{"formula": "HfTiWPd", "sg": "P4mm", "case": "constrained to the HfTiNbPd lattice", "xc": "HSE06", "calculated band gap [eV]": 0.0}
{"formula": "K₂CuBi", "sg": "Cmcm", "xc": "HSE06", "lowest optical phonon at the zone centre (negative if imaginary) [cm⁻¹]": 33.26}
{"formula": "ZrTiRu", "sg": "Imma", "xc": "r2SCAN", "field gradient Vzz (Zr) [×10²¹ V/m²]": 3.31, "field gradient's asymmetry (Zr)": 0.66, "quadrupole coupling size (Zr) [MHz]": 14.1, "highest NQR line (Zr) [MHz]": 3.94, "field gradient Vzz (Ti) [×10²¹ V/m²]": 3.35, "field gradient's asymmetry (Ti)": 0.36}
{"formula": "AuAl2 on AlAs(001)", "xc": "r2SCAN", "interface energy [J/m²]": 1.13}